Simulation summary

## trigonal ZnMgO₂ (P3m1), temperature: 300, grain: 20, mass of: Mg, mass: 65.4
Boltzmann equation in r2SCAN, with Mg's mass set to 65.4 results
direction-averaged κL (20 nm grains, 300 K, r²SCAN phonon BTE, one element's mass changed): 11.49 W/(m·K)